First-principles data

According to PBE, K3LiSiS4 (space group C2) has a density of 1.94 g/cm³, an energy above competing phases of -30 meV/atom and a cohesive energy of 3.54 eV/atom. According to r2SCANh, zircon-type tantalum borate has a theoretical band gap of 4.98 eV. According to r2SCAN, C2N2S3Zr (space group P-1, No. 2) has a volume of 23.1 Å³/atom. At the r2SCAN level, LaSbSc (space group I4/mmm, No. 139) shows a largest atomic moment of 0.66 μB, a magnetisation of 0.24 T, a size of the spin polarisation at Fermi level of 28 % and a lead of parallel spins over the best other order of 7 meV per magnetic atom.